Calculated properties

Calculations on Hf2S [P63/mmc] (+0.75% shear strain between [0001] and [11-20]) with r2SCAN+SOC yield a mean density of states in a window of roughly ±0.2 eV centred on E_F of 0.444 states/eV per atom.

Calculations on V5Ga2C3 [R-3m] with r²SCAN yield a mean density of states in a window of roughly ±0.2 eV centred on E_F of 0.507 states/eV per atom.

Calculations on Ba2Co9O14 [R-3] with r2SCAN+U yield an effective hole mass parallel to the ab plane of 7.1 m0 and a hole eff. mass (c direction) of 4.2 m0.

With r2SCAN+rVV10 with HSE06 band edges, we obtain for a Sn dopant on a Bi site in Ca2BiF [P2_1/c] (remark: further charges may be stable) a zero-phonon line (ZPL) for electron capture at q = 0 of 0.97 eV, a Franck–Condon relaxation energy on electron trapping by the 0 charge state of 0.40 eV, an average phonon energy for electron capture in charge state 0 of 26 meV, a lower limit of the Huang-Rhys parameter for electron capture at q = 0 of 15.4, a classical activation energy for non-radiative electron capture by a centre of charge 0 of 0.20 eV and an emission peak energy for radiative electron capture in charge state 0 of 0.57 eV.

Calculations on Cu(111) bonded to Ta-terminated Ta2B(001) (CuAl2 type) with r2SCAN+rVV10 yield an interfacial work of separation of 4.16 J/m^2, a work of adhesion (lesser of the work of separation and twice the metal surface energy) of 3.71 J/m^2, a contact angle of 0 ° and an equilibrium interface separation d_eq of 2.25 angstrom.

With HSE, we obtain for ordered Ga0.4In0.4Al0.2N [R-3m] (lattice fixed to that of Sc2In2AlN5) (remark: without LO-TO splitting) an ω_max(Γ) of 637 cm⁻¹.

Calculations on K4ZnCl6 [R-3c] with HSE yield a calculated E_g^dir of 5.82 eV and a calculated band gap in the presence of spin-orbit coupling of 5.75 eV.

With HSE, we obtain for O vacancy in R-Nb2O5 [C2/m] (site 4i at 0.15 0 0.51) (remark: further charges may be stable) a (+2/+1) level relative to the valence band maximum of 3.42 eV and a (+2/+1) level's depth below the conduction band minimum of 0.39 eV.